DFT results

Formula, Symmetry, Method, Result
hexagonal La2O2S, -, SevenNet-0 (machine-learned potential), cell volume V 99.59 Å³; number of atoms in the cell 5
Ca3LaPd2Zn4, C2, SG4, cell volume V 431.8 Å³; number of formula units Z 2; volume per atom 21.59 Å³